DFT (r2SCAN) predicts that YNbAl (P4/nmm) has a plasma energy of 3.68 eV, a Fermi-surface rms average of v_F of 4.66 ×10⁵ m/s, an interconnect figure of merit ρλ of 18.6 ×10⁻¹⁶ Ω m², an ω_p,min of 1.96 eV, a ħω_p (max) of 4.28 eV and a best-axis ρλ of 14.2 ×10⁻¹⁶ Ω m². r²SCAN+D3 gives Ge23Se34.6Te42.4 glass (remark: a learned potential made the glass) a calculated band gap excluding tail states of 1.229 eV. DFT (r2SCAN) predicts that Na3NdSm2S6 (C2/m) (remark: 4f levels left out) has an energy above the convex hull of 1 meV/atom and a mass per unit volume of 4.08 g/cm^3. DFT (PBEsol) gives YPdCd4 (F-43m) (remark: without LO-TO splitting) a maximum zone-center phonon frequency (no LO-TO splitting) of 247 cm⁻¹. DFT (r2SCAN) predicts that HfTi4Ir5 (P4/mmm) has a mean Bader effective charge Q_B of Hf of 1.60 e, a mean Bader effective charge Q_B of Ti of 1.56 e and a mean Bader effective charge Q_B of Ir of -1.57 e. DFT (r2SCAN) predicts that MgHg3S4 (P-43m) has a powder d_eff of 38.6 pm/V, a max. d_SHG (all polarizations parallel) of 52.8 pm/V, a RI of 2.679 and a Miller's rule coefficient Δ of 0.164 pm/V. hybrid DFT (HSE06) predicts that Bi4Ru6O19 (P1) has a calculated bandgap energy of 0.9 eV. r²SCAN's bands fitted to HSE06's (with spin-orbit coupling) gives hexagonal Al4SiC4 an E_g used (HSE06+SOC) of 1.93 eV. PET-OMat-S (machine-learned potential) predicts that Mg2Zn3S2Se3 (Imm2) (+1% biaxial strain in the (010) plane) has a mean atomic volume of 24 A^3/atom. DFT (r2SCAN) gives YMg3Zn8 (P3m1) a formation energy from the elements of -0.2 eV atom⁻¹. DFT (r2SCAN) gives CaNiCu2 (R-3m) a colour parameter L* of 81, a CIELAB a* of -1, a yellowness (b*) of 2 and a chroma in the CIE L*a*b* colour space of 2. r²SCAN+rVV10 gives Sr3Ce2HfAs6 (C2/m) an energy above the convex hull of 9 meV/atom, a cohesive energy of 4.75 eV atom⁻¹, a mass per unit volume of 6.01 g/cm^3 and a formation energy per atom including spin-orbit coupling of -1.453 eV atom⁻¹.